Simulation summary

According to DFT (PBEsol), LaFeCoAsN (space group Cmc21) (remark: doubtful) has a mean nearest-neighbour distance of Fe of 1.766 Å.